DFT results

The K(Ba) defect in orthorhombic Ba4PtTi2O10 (Cmce, No. 64) (Wyckoff site 8f, x = 0, y = 0.23, z = 0.1) was studied in hybrid DFT (HSE06) (remark: further charges may be stable), where its trap level Et − Ev (0/-) equals 0.52 eV and its trap depth Ec − Et (0/-) equals 3.19 eV. The C(N) defect in tetragonal Li5La5Si4N12 (P-4b2, No. 117) (at (x, y, z) = (0.21, 0.71, 0), Wyckoff 4g) was studied in DD-RSH-CAM, where its trap level Et − Ev (+/0) equals 1.23 eV, its trap depth Ec − Et (+/0) equals 2.77 eV, its trap level Et − Ev (0/-) equals 1.76 eV and its trap depth Ec − Et (0/-) equals 2.24 eV. Within hybrid DFT (HSE06), Be on Ga's site next to Cu on Ga's site in zinc-blende GaAs (F-43m) is found to have a trap level Et − Ev (0/-) of 0.11 eV, a trap depth Ec − Et (0/-) of 1.24 eV, a trap level Et − Ev (-/2-) of 0.37 eV, a trap depth Ec − Et (-/2-) of 0.98 eV, a trap level Et − Ev (2-/3-) of 0.81 eV and a trap depth Ec − Et (2-/3-) of 0.54 eV. Within hybrid DFT (HSE06), interstitial H in YP5 (P21/m) is found to have a trap level Et − Ev (+/0) of 0.67 eV and a trap depth Ec − Et (+/0) of 0.04 eV. The V(In)–Si(In) pair in c-indium sesquioxide was studied in DFT (r2SCAN) (remark: the host may rearrange around Si_In–v_In(+1)), where its trap level Et − Ev (+/2-) equals 1.17 eV. Within hybrid DFT (HSE06), the F(O) defect in spinel zinc rhodium oxide is found to have a trap level Et − Ev (+/0) of 2.26 eV, a trap depth Ec − Et (+/0) of 0.65 eV, a trap level Et − Ev (0/-) of 2.76 eV and a trap depth Ec − Et (0/-) of 0.15 eV. The V(S) defect in tetragonal Ag2MgSiS4 (I-4, No. 82) was studied in DD-RSH-CAM, where its trap level Et − Ev (2+/0) equals 1.29 eV, its trap depth Ec − Et (2+/0) equals 2.33 eV, its trap level Et − Ev (0/-) equals 3.15 eV and its trap depth Ec − Et (0/-) equals 0.48 eV. The Fe(Bi) defect in monoclinic LaBiO4 (C2/c, No. 15) was studied in hybrid DFT (HSE06) (remark: further charges may be stable), where its trap level Et − Ev (2+/0) equals 1.30 eV, its trap depth Ec − Et (2+/0) equals 1.16 eV, its trap level Et − Ev (0/3-) equals 2.28 eV and its trap depth Ec − Et (0/3-) equals 0.17 eV. The Nb(i) defect in monoclinic aluminium niobate was studied in DD-RSH-CAM, where its trap level Et − Ev (5+/4+) equals 2.53 eV, its trap depth Ec − Et (5+/4+) equals 4.12 eV, its trap level Et − Ev (4+/3+) equals 3.21 eV, its trap depth Ec − Et (4+/3+) equals 3.43 eV, its trap level Et − Ev (3+/2+) equals 4.59 eV and its trap depth Ec − Et (3+/2+) equals 2.06 eV. Within r²SCAN with HSE06 band edges, the O(i) defect in monoclinic Al2Ge2O7 (C2/c, No. 15) is found to have a trap level Et − Ev (-/2-) of 2.85 eV and a trap depth Ec − Et (-/2-) of 2.77 eV. Electrons trapped by the film itself in a-TiO2 (avg. over sites) was studied in hybrid DFT (HSE06) (remark: this method failed its lab check; a learned potential made the glass), where its trap level Et − Ev (0/-) equals 3.54 eV, its trap depth Ec − Et (0/-) equals 0.70 eV, its trap level Et − Ev (0/2-) equals 3.89 eV and its trap depth Ec − Et (0/2-) equals 0.35 eV. Within DFT (r2SCAN), Al on Ga's site next to C on N's site in wurtzite GaN (P63mc) is found to have a trap level Et − Ev (3+/0) of -0.48 eV and a trap level Et − Ev (0/-) of 0.44 eV. The Pd(i) defect in wurtzite aluminum nitride (P6_3mc, No. 186) was studied in hybrid DFT (HSE06), where its trap level Et − Ev (3+/2+) equals 0.26 eV, its trap depth Ec − Et (3+/2+) equals 5.34 eV, its trap level Et − Ev (2+/+) equals 1.34 eV and its trap depth Ec − Et (2+/+) equals 4.26 eV. The N(S) defect in monoclinic BaBiBS4 (C2/m, No. 12) (8j site at (0.14, 0.25, 0.57)) was studied in DD-RSH-CAM, where its trap level Et − Ev (+/0) equals 1.21 eV, its trap depth Ec − Et (+/0) equals 2.06 eV, its trap level Et − Ev (0/-) equals 1.24 eV and its trap depth Ec − Et (0/-) equals 2.03 eV. The Si(P) defect in monoclinic SrCa4P8 (C2/m, No. 12) (site multiplicity 4, Wyckoff letter i, coordinates 0.45, 0, 0.34) was studied in hybrid DFT (HSE06), where its trap level Et − Ev (+/0) equals 0.05 eV, its trap depth Ec − Et (+/0) equals 1.82 eV, its trap level Et − Ev (0/-) equals 0.05 eV and its trap depth Ec − Et (0/-) equals 1.82 eV. Within hybrid DFT (HSE06), the F(i)–Hf(Zr) pair in monoclinic zirconium oxide (remark: Hf_Zr–F_i(+1) can rearrange into a lower defect; Hf_Zr–F_i can rearrange into a lower defect) is found to have a trap level Et − Ev (+/0) of 0.65 eV and a trap depth Ec − Et (+/0) of 4.55 eV. The Pr(As) defect in orpiment (diarsenic trisulfide) (P2_1/c, No. 14) (Wyckoff position 4e at (0.1, 0.31, 0.23)) was studied in hybrid DFT (HSE06) (remark: 4f levels left out), where its trap level Et − Ev (2+/0) equals 0.85 eV, its trap depth Ec − Et (2+/0) equals 1.87 eV, its trap level Et − Ev (0/-) equals 2.42 eV, its trap depth Ec − Et (0/-) equals 0.30 eV, its trap level Et − Ev (-/2-) equals 2.55 eV and its trap depth Ec − Et (-/2-) equals 0.17 eV. Within r²SCAN with HSE06 band edges, Al on Si's site in BaZn2Si2O7 (Cmcm) (remark: further charges may be stable) is found to have a trap level Et − Ev (0/-) of 1.74 eV and a trap depth Ec − Et (0/-) of 3.53 eV. Within r²SCAN with HSE06 band edges, the H(i) defect in CuAu-ordered Ga0.5Al0.5As (P-4m2, No. 115) is found to have a trap level Et − Ev (+/-) of 0.81 eV and a trap depth Ec − Et (+/-) of 1.03 eV. The B(Si)–Al(Si) pair in beta-silicon nitride was studied in hybrid DFT (HSE06) (remark: the host may rearrange around Al_Si–B_Si(+1)), where its trap level Et − Ev (+/0) equals 0.20 eV and its trap depth Ec − Et (+/0) equals 5.58 eV. The Li(i) defect in rhombohedral Li7NbO6 (R3, No. 146) was studied in hybrid DFT (HSE06) (remark: further charges may be stable; The perfect crystal gains by a distortion that a defect or a carrier set off in another calculation, so it is probably unstable at 0 K, and these numbers are for the undistorted form), where its trap level Et − Ev (+/0) equals 4.41 eV and its trap depth Ec − Et (+/0) equals 0.96 eV. The Nb(Sr) defect in monoclinic Sr2NbN3 (C2/c, No. 15) (Wyckoff site 8f, x = 0.23, y = 0.12, z = 0.42) was studied in r²SCAN with HSE06 band edges, where its trap level Et − Ev (0/-) equals 3.02 eV. The Mg(Be) defect in beta-beryllia was studied in r²SCAN with HSE06 band edges, where its trap level Et − Ev (0/2-) equals 8.71 eV and its trap depth Ec − Et (0/2-) equals 0.43 eV. The H(i) defect in rhombohedral yttrium carbodiimide (R-3c, No. 167) was studied in r²SCAN with HSE06 band edges, where its trap level Et − Ev (+/-) equals 2.96 eV and its trap depth Ec − Et (+/-) equals 2.26 eV.